Simulation summary

HfMoC in Pnma was studied in GGA-PBEsol, where its cell volume (12 atoms) equals 166.3 Å³.
Within r²SCAN, Sc8As4Se3 in C2/m is found to have a volume of the unit cell of 639.6 Å³ and a number of atoms in the cell of 30.